Y<sub>2</sub>SiI (space group R-3m) was studied in DFT-PBEsol, where its resistivity at 300 K of a square wire 8 nm wide equals 40.3 μΩ cm.